Q: What does r2SCAN give for Sc2FeAl8 (P4/mmm)?
A: The average spin moment m_s per Fe site including the moments it induces is 1.12 μB.

Task: estimate the r2SCAN result for cubic V₆CoGe (Pm-3).
Answer: average spin moment m_s per Co site including the moments it induces 0.78 μB

Q: What does r2SCAN+U give for orthorhombic Rb₂EuBr₄ (Pbam)?
A: The average spin moment m_s per Eu site including the moments it induces is 6.96 μB.

Q: What does r2SCAN+U give for triclinic NbVF₆ (P-1)?
A: The average spin moment m_s per Nb site including the moments it induces is 1 μB and the average spin moment m_s per V site including the moments it induces is 3 μB.

Task: estimate the r2SCAN+U result for tetragonal TiTa₂O₆ (P4₂/mnm).
Answer: average spin moment m_s per Ti site including the moments it induces 2 μB

Q: What does r2SCAN+rVV10 give for monoclinic Rb₂TcI₄Br₂ (C2/m)?
A: The average spin moment m_s per Tc site including the moments it induces is 3 μB.

Q: What does r2SCAN give for tetragonal Ni₂IrAu (P4/mmm)?
A: The average spin moment m_s per Ni site including the moments it induces is 0.64 μB and the average spin moment m_s per Ir site including the moments it induces is 0.62 μB.

Q: What does r2SCAN+U give for monoclinic TlMnF₄ (C2/c)?
A: The average spin moment m_s per Mn site including the moments it induces is 4 μB.

Task: estimate the r2SCAN result for PdPt3 (I4/mmm).
Answer: average spin moment m_s per Pd site including the moments it induces 0.25 μB

Q: What does r2SCAN give for rhombohedral CuNiF₂ (R-3m)?
A: The average spin moment m_s per Ni site including the moments it induces is 1.96 μB.

Task: estimate the r2SCAN+U result for Na4LiVCl8 (Cmmm).
Answer: average spin moment m_s per V site including the moments it induces 2 μB

Task: estimate the r2SCAN+U result for monoclinic CsLiMoF₆ (C2).
Answer: average spin moment m_s per Mo site including the moments it induces 2 μB